At the DFT-r2SCAN level, NbTi2Sc (P4/mmm, #123) shows a d ln M/d ln V of 1.67 and a bulk modulus (K) of 89.0 GPa.
At the DFT-r2SCAN level, RuCoY2Si2 (P-4m2, #115) shows a d ln M/d ln V of 2.62 and a bulk modulus (K) of 105 GPa.
According to DFT-r2SCAN, Zn2TiMg (P4/mmm, #123) has a d ln M/d ln V of 8.28 and a bulk modulus (K) of 87.9 GPa.
At the DFT-r2SCAN level, Fe2NbTaB2 (Amm2, #38) shows a d ln M/d ln V of 1.11 and a bulk modulus (K) of 231 GPa.
At the DFT-r2SCAN level, Ca10Si6F (I-42m) shows a d ln M/d ln V of 0.17 and a bulk modulus (K) of 46.2 GPa.
At the DFT-r2SCAN level, Al3Rh4Mn (Pmmm, #47) shows a d ln M/d ln V of 0.32 and a bulk modulus (K) of 204 GPa.
According to DFT-r2SCAN, ScSrBaO4 (I4mm, #107) has a d ln M/d ln V of 0.33 and a bulk modulus (K) of 100 GPa.
According to DFT-r2SCAN, orthorhombic perovskite NbEuO3 has a d ln M/d ln V of 0.17 and a bulk modulus (K) of 184 GPa.